Calculated properties

| Compound | Space group | Theory | Vibrational entropy S_vib at T = 50 K [J/(mol K)] | Vibrational entropy S_vib at T = 100 K [J/(mol K)] | Vibrational entropy S_vib at T = 200 K [J/(mol K)] | Vibrational entropy S_vib at T = 298 K [J/(mol K)] | Vibrational entropy S_vib at T = 600 K [J/(mol K)] | Vibrational entropy S_vib at T = 1000 K [J/(mol K)] |
|---|---|---|---|---|---|---|---|---|
| Ca2NBr | R-3m | r²SCAN | 8.4 | 32.8 | 79.2 | 112.8 | 178.8 | 228.8 |